PBEsol+DMFT predicts that Zr3NiO (space group Cmcm) (+2.25% biaxial strain in the (010) plane, other dimensions held) has an electronic heat capacity coefficient γ of 9.410 mJ/(mol K²).
PBEsol+DMFT gives WCr3 (110) (space group Fm-3m, #225) (10.3 Å slab) an electronic heat capacity coefficient γ of 11.200 mJ/(mol K²).